| compound | space group | functional | remark | result |
|---|---|---|---|---|
| V2CrFe9 | P4/mmm, No. 123 | PBEsol | doubtful: it relaxed to a cell whose proportions differ from the given one's by over 8%; without LO-TO splitting | top optical phonon 324 cm⁻¹ |
| KSrAsCl6 | P312, No. 149 | r2SCAN+rVV10 | - | mean Bader charge (K) 0.87 e; mean Bader charge (Sr) 1.63 e; mean Bader charge (As) 1.38 e; mean Bader charge (Cl) -0.65 e |
| Hg2Mg2STe2Se | Amm2, No. 38 | HSE06 | - | calculated band gap 1.20 eV |
| Tutton salt Cs2Ni(SO4)2·6H2O | - | r2SCAN+U and HSE06 | - | static permittivity 5.0 |
| CsLiCrO4 | P21/c | r2SCAN shifted to the HSE06 gap | - | refractive index at 589 nm (nearly perpendicular to the bc plane) 1.88; refractive index at 589 nm (at 4° from c) 1.89; refractive index at 589 nm (along b) 1.90 |
| Al5P4As | I-4m2, No. 119 | revTPSS | doubtful | mean electron mass 0.31 electron masses |
| wurtzite InN | - | r2SCAN | - | mean on site force constant (In) 232 N/m; mean on site force constant (N) 222 N/m |
| SrAuCd | Pnma, No. 62 | r2SCAN | - | resistivity times mean free path along worst axis 22.6 ×10⁻¹⁶ Ω m² |